Simulation summary

formula  space group  case  theory  result
LaPt2(111)/Mo5Si3(101) junction  -  -  r2SCAN+rVV10  shortest film–substrate distance 2.44 Å
C4H6N2O4S  P-1, no. 2  -  r2SCAN+rVV10 shifted to the HSE06 gap  589 nm refractive index along an indicatrix axis inclined at 46° to b 1.55; refractive index at 17° from [001] at a wavelength of 589 nm 1.81; n(589 nm) at 37° from the a axis 1.85
MgNb4O10  P1  electrons  HSE06 with spin–orbit coupling  maximum PF/τ at 300 K 13 ×10¹⁰ W/(m K² s); maximum PF/τ at 600 K 26 ×10¹⁰ W/(m K² s); maximum PF/τ at 900 K 36 ×10¹⁰ W/(m K² s)
CsScH2As2O8  P-1, no. 2  -  DFT (r2SCAN)  effective mass of holes at 13° to the ac-plane normal 15 mₑ; valence-band hole effective mass at an angle of 16° to c 39 mₑ
La2Pd3GeSi4  P-4m2, no. 115  -  DFT (r2SCAN)  DOS at E_F 0.36 per eV per atom
Cs2PbF6  P-3m1, no. 164  at 6 GPa  DFT (r2SCAN)  lowest zone-center optical phonon frequency (negative if imaginary) 86.98 1/cm; ε_∞ (isotropic average) 2.580; long-wavelength refractive index n_∞ averaged over polarisation directions 1.606; birefringence (n_e − n_o) -0.023
SiAsS  P-1, no. 2  -1.2% uniaxial strain along [100]  rVV10  lowest zone-center optical phonon frequency (negative if imaginary) 105.4 1/cm
La4ZnGaO  Cmcm  -  DFT (r2SCAN)  first-neighbor distance r(La–O) 2.52 Å; first-neighbor distance r(La–Zn) 2.94 Å; first-neighbor distance r(La–Ga) 2.99 Å
AlTi4Si2N8  R-3m  -  r2SCAN, from the optical spectrum  Drude plasma energy ħω_p 3.41 eV
SrCu2O4  Cmmm, no. 65  -  hybrid DFT (HSE06)  calculated minimum direct band gap 2.93 eV; volumetric mass density 4.70 g/cm^3; formation energy with respect to competing phases 5 meV per atom
HfMoO4  I41/amd, no. 141  -  hybrid DFT (HSE06)  max. abs. magnetic moment per Mo atom (within atomic spheres) 1.29 μB
SiH2Br2  C2/c, no. 15  -  TASK  calculated smallest valence-to-conduction band gap at the same k-point 6.758 eV